Computed values

Task: estimate the r2SCAN+rVV10 result for YbCl<sub>2</sub> (P6<sub>3</sub>mc).
Answer: magnetic moment 0.00 μB per formula unit

Task: estimate the r2SCAN result for Cd<sub>3</sub>N<sub>2</sub> (R-3c).
Answer: net moment per formula unit 0.00 μB

Task: estimate the r2SCAN result for DyZrSn (I4/mmm) (remark: 4f moments left out).
Answer: magnetic moment 1.5 μB/formula unit

Q: What does PBE+U give for Cr<sub>2</sub>LaCaO<sub>6</sub> (Pc) (remark: another spin order may be lower)?
A: The total magnetization per formula unit is 1.0 μ_B.

Q: What does r2SCAN give for CuAl2-type FeGe<sub>2</sub>?
A: The magnetic moment is 0.00 μB per formula unit.

Q: What does r2SCAN give for CaCoSi2 (P21/m)?
A: The total magnetic moment is 0.00 μB per formula unit.

Q: What does r2SCAN give for Cd<sub>5</sub>Na<sub>3</sub>K<sub>2</sub>O<sub>5</sub>F<sub>5</sub> (Pmm2)?
A: The magnetic moment is 0.00 μB per formula unit.

Task: estimate the r2SCAN result for Al1 F1 O4 S1 (I2₁2₁2₁, no. 24).
Answer: total spin moment 0.00 μB per formula unit

Task: estimate the r2SCAN result for Nb<sub>6</sub>TlS<sub>8</sub> (P-6).
Answer: magnetic moment 0.00 μB per formula unit

Task: estimate the r2SCAN result for Rb<sub>3</sub>Lu<sub>2</sub>As<sub>3</sub>O<sub>12</sub> (C2).
Answer: magnetic moment 0.00 μB/formula unit

Q: What does N12 give for Ni<sub>2</sub>Pt (C2/m)?
A: The net magnetic moment is 1.57 μB per formula unit.

Task: estimate the HSE06 result for thortveitite-type V<sub>2</sub>Cd<sub>2</sub>O<sub>7</sub>.
Answer: net magnetic moment 0.00 μB per formula unit

Task: estimate the HSE06 result for AlZnAsS (R3m).
Answer: total magnetic moment 0.00 μB per formula unit

Task: estimate the BEEF-vdW result for PdVTe<sub>4</sub> (Cm) (remark: other calculations of this phase find no net moment).
Answer: magnetic moment 1.00 μB per formula unit

Task: estimate the r2SCAN result for TlHgLi<sub>5</sub> (R3m).
Answer: net magnetic moment 0.00 μB per formula unit

Q: What does r2SCAN+D4 give for NbIO<sub>6</sub> (R-3)?
A: The total spin moment is 0.00 μB/formula unit.

Task: estimate the r2SCAN result for AlLiSi<sub>3</sub>O<sub>8</sub> (C2).
Answer: net moment 0.00 μB/formula unit

Task: estimate the PBEsol result for Ru<sub>2</sub>TbP<sub>2</sub> (I4/mmm) (remark: other calculations of this phase find no net moment).
Answer: total magnetic moment 5.88 μB per formula unit

Q: What does r2SCAN give for Cd<sub>4</sub>Hg<sub>3</sub>Te<sub>6</sub>I<sub>2</sub> (Cm)?
A: The total spin moment per formula unit is 0.00 μB.

Q: What does PBE give for MoVLiO<sub>6</sub> (Cc)?
A: The net magnetic moment is 0.00 μB per formula unit.

Task: estimate the r2SCAN+D4 result for TeSe2 (P2/m).
Answer: magnetic moment per formula unit 0.00 μB

Task: estimate the LDA result for Hf<sub>5</sub>Sb<sub>3</sub> (I4/mcm).
Answer: total magnetization per formula unit 0.00 μ_B

Task: estimate the vdW-DF2 result for MnO₄W (P2/c, no. 13) (remark: in its own antiferromagnetic order).
Answer: total spin moment 0.00 μB per formula unit

Q: What does PBEsol give for Fe<sub>3</sub>B (Pnma)?
A: The total spin moment is 4.93 μB/formula unit.